| Formula | Space group | Functional | Result |
|---|---|---|---|
| CsTlRuO4 | I-4, tetragonal | HSE | highest Ru on-site moment magnitude within atom-centered spheres 0.83 Bohr magnetons; highest O on-site moment magnitude within atom-centered spheres 0.17 Bohr magnetons |
| LiCdF4 | P-1, triclinic | HSE | highest F on-site moment magnitude within atom-centered spheres 0.48 Bohr magnetons |